* samarium dioxycarbonate (Sm₂O₂(CO₃)) [Cmcm]: DFT (r2SCAN) volume 13.0 Å³/atom
* Ge₂Hf₂NbTi [P4̄m2]: PET-OMat-S (machine-learned potential) volume 18.1 Å³/atom
* calcium disulphide (CaS₂) [C2/c]: DFT-LDA volume 20.7 Å³/atom
* FeSi-type AlPd: OFR2 volume 14.2 Å³/atom